Simulation summary

* chalcopyrite-ordered As2GaIn: r2SCAN+rVV10 αV/3 at 300 K 5.8 10⁻⁶/K, mean αL (300–1000 K) 6.3 10⁻⁶/K, coefficient of thermal expansion at 300 K in the full quasiharmonic approximation 6.0 10⁻⁶/K, average Gruneisen parameter at 300 K 0.75, thermal pressure slope αV·KT at 300 K 1.2 MPa/K, zero-point volume expansion 0.33 % of volume
* trigonal Cd2F9MnRb3 (P-3m1, No. 164): r2SCAN+U shifted to the HSE06 gap optical absorption edge at 1 μm⁻¹ (direct transitions only) 4.63 eV, calculated optical absorption onset relative to Eg 1.00 eV, optical absorption edge at 10 μm⁻¹ (direct transitions only) 7.29 eV, optical absorption coefficient for vertical transitions at a wavelength of 589 nm 0.00 per μm, ideal PCE at 0.5 μm absorber thickness (direct transitions only) 0.0 %
* LiSn2I5 (C2), +2% uniaxial strain along [100]: r²SCAN mean electronic dielectric constant ε∞ 6.749, long-wavelength index of refraction (isotropic average) 2.598
* 3R-WS2 (R3m), holes: HSE06 + SOC highest power factor normalised by the relaxation time at 300 K 5.2 ×10¹⁰ W/(m K² s), highest power factor normalised by the relaxation time at 600 K 16 ×10¹⁰ W/(m K² s), highest power factor normalised by the relaxation time at 900 K 29 ×10¹⁰ W/(m K² s)